Calculated properties

PBEsol predicts that Al1 Mn1 Ni6 in P4/mmm has a volume of the unit cell (8 atoms) of 86.56 Å³ and a volume per atom of 10.82 Å³.
EAM (force field) predicts that Pd3 Pt1 in I4/mmm has a volume of the unit cell (Z = 2) of 116.9 Å³.